First-principles data

| compound | symmetry | system | theory | remark | result | experimental value |
|---|---|---|---|---|---|---|
| LuAlB₂O₆ | R3̄ | - | r2SCAN | - | lowest optical phonon at the zone centre (negative if imaginary) 138.1 cm⁻¹; mean lattice thermal conductivity at 300 K 12.96 W/(m K); lattice thermal conductivity across the c axis at 300 K 13.53 W/(m K); lattice thermal conductivity along the c axis at 300 K 11.82 W/(m K); mean lattice thermal conductivity at 300 K with a single isotope of each element 13.05 W/(m K) | - |
| YBi(PO₄)₂ | I4̄m2 | point defect Zr_Y | r2SCAN with HSE06 band edges | - | transition level above valence band (+1/0) 4.47 eV; transition level below conduction band (+1/0) 1.77 eV | - |
| SrBiO₂Br | Cmcm | at 300 K | r2SCAN | - | median free path (heat carriers) 16 nm; median speed (heat carriers) 1.9 km/s; median lifetime (heat carriers) 9.1 ps | - |
| Nd₂Re₃B₆ | C2/c | - | r2SCAN | - | elastic constant (C44) 126 GPa; elastic constant (C55) 139 GPa; elastic constant (C66) 115 GPa; elastic constant (C15) 38.5 GPa; elastic constant (C25) -6.6 GPa; elastic constant (C35) -2.0 GPa | - |
| TiWB | Fmmm | - | r2SCAN | - | interband ε2 (3 eV) 19; interband ε2 (5 eV) 12 | - |
| Y₂Pt₃Cu | P6₃/mmc | (112̄0) slab | r2SCAN | - | surface energy 1.54 J/m2 | - |
| Sc₂GeS₄ | C2/m | - | MACE-MPA-0 (machine-learned potential) | - | formation energy -1.40 eV/atom | - |
| KC₃O₅N₄H | P1̄ | electrons as charge carriers | r2SCAN+SOC | The electrons are so heavy that they may hop rather than move in bands, which the calculation assumes | Seebeck coefficient at 300 K (doping 1e+18 per cm³) -745 μV/K; Seebeck coefficient at 300 K (doping 1e+19 per cm³) -546 μV/K; Seebeck coefficient at 300 K (doping 1e+20 per cm³) -348 μV/K; Seebeck coefficient at 300 K (doping 1e+21 per cm³) -152 μV/K | - |
| AlRuIrO₆ | P3̄1c | - | r2SCAN | - | mean Bader basin volume (Al) 3.1 Å³; mean Bader basin volume (Ru) 10.3 Å³; mean Bader basin volume (Ir) 11.5 Å³; mean Bader basin volume (O) 10.5 Å³ | - |
| Cs8In2O7 | P21/c | - | r2SCAN+rVV10 | - | bulk modulus 35 GPa | - |
| Ti₂NbZn | I4/mmm | (100) slab | r2SCAN+rVV10 | - | work function 4.14 eV | - |
| Ti₄WRu₃ | P4/mmm | - | HSE06 | - | volume 14.7 Å³/atom | - |
| CaCuAs | P6̄2m | - | r2SCAN | - | density 5.233 g/cm³; mean distance to the nearest neighbour 2.733 Å; lattice constant a 6.837 Å; lattice constant c 4.199 Å; shortest distance from Cu to another atom 2.654 Å | - |
| β-Ga2O3 | C2/m | +2% biaxial strain in the (001) plane | r2SCAN | - | lowest optical phonon at the zone centre (negative if imaginary) 111.1 cm⁻¹; mean electronic relative permittivity 3.822; long-wavelength refractive index (mean over directions) 1.955 | unstrained Ga2O3 (C2/m): refractive index = 1.84 (single crystal, at 980 nm, lower of two values); unstrained Ga2O3 (β, C2/m): electronic permittivity = 3.6 |
| K₂PaSe₃ | C2/m | - | r2SCAN+rVV10 | - | electron effective mass 14.00 m_e | - |
| Si₈₁H₁₉ glass (at.%, 2.269 g/cm3) | - | - | r2SCAN with HSE06's shift | a learned potential made the glass; this method failed a lab check: refractive index | refractive index at 633 nm 3.955 | - |
| NbPd₃In₂ | P4/mmm | - | r2SCAN | - | shear modulus 48.5 GPa; Young's modulus 132 GPa; Poisson ratio 0.36; density 10.5 g/cm³; hydrostatic bulk modulus 154 GPa; universal anisotropy index 0.76 | - |
| La₂Ge₂Te | R3̄m | - | r2SCAN+rVV10 | - | plasma frequency 3.33 eV; rms Fermi velocity 5.36 ×10⁵ m/s; resistivity times mean free path 26.6 ×10⁻¹⁶ Ω m²; lowest plasma frequency 1.55 eV; highest plasma frequency 3.93 eV; resistivity times mean free path along best axis 19.9 ×10⁻¹⁶ Ω m² | - |
| BaIr2GaAs | I4mm | - | r2SCAN | - | electron phonon coupling lambda 0.18; three lowest branches share of lambda 40 %; superconducting temperature 0.00 K; superconducting temperature anisotropic 0.00 K; Sommerfeld coefficient with phonon enhancement 2.9 mJ/(K² mol of formula units); states of both spins at Fermi level 0.20 per eV per atom | - |
| KPd₂Pb | P6₃/mmc | - | r2SCAN | - | density 6.83 g/cm³; energy above competing phases 41 meV/atom; cohesive energy 3.21 eV/atom; states at Fermi level 0.38 per eV per atom | - |
| CaNi₆Sn₆ | Immm | - | r2SCAN | - | states at the Fermi level 0.59 per eV per atom | - |
| Ca₂Pd₅Zn₂Sb | P4/mbm | - | r2SCAN | - | colour CIELAB (L*) 79; colour CIELAB (a*) 4; colour CIELAB (b*) 1; colour CIELAB (C*) 4 | - |
| Sr3Rh4Ga4 | I-43m | - | r2SCAN | - | absorption of a small sphere in water (400 to 700 nm) 24 μm²/μm³; absorption of a small sphere in water (700 to 1350 nm) 6.7 μm²/μm³ | - |
| Al₃AsSb₂ | I4̄m2 | +3% uniaxial strain along [001], other dimensions held | TASK | - | calculated band gap 1.97 eV | - |
| LaNI | C2/m | - | r2SCAN+rVV10 | - | volume 26.6 Å³/atom | - |
| NbW4Mo2 | Cm | +3% biaxial strain in the (001) plane | PBEsol | - | density of states within about 0.2 eV of the Fermi level 0.428 states/eV per atom; energy relative to the unstrained cell 40.65 meV/atom; mean in-plane stress, positive in tension 13.37 GPa | - |
| MgWO₄ (010) [P2/c] grown on Si₂N₂O (010) [Cmc2₁] | - | - | r2SCAN+rVV10 | - | work of separation 2.03 J/m²; shortest distance across 1.77 Å; interface dipole -2.46 eV | - |
| AgTa₃S₆ | P321 | - | HSE06 | - | calculated band gap 0.00 eV | - |
| Rb₃AcPu₂Te₆ | C2/m | - | HSE06 | - | calculated least direct gap 1.79 eV | - |
| HfTaN | P4/nmm | - | r2SCAN | - | formation energy -1.23 eV/atom | - |
| Sc6NiRu2Ir3 | C2/m | - | HSE06 | - | volume 16.2 Å³/atom | - |
| glassy Fe₇₃Cr₁₀B₁₇ | - | - | r2SCAN | a learned potential made the glass | harmonic heat capacity (100 K) 0.238 J/(g K); harmonic heat capacity (150 K) 0.337 J/(g K); harmonic heat capacity (200 K) 0.395 J/(g K); harmonic heat capacity (250 K) 0.430 J/(g K); harmonic heat capacity (300 K) 0.453 J/(g K); harmonic heat capacity (400 K) 0.479 J/(g K) | - |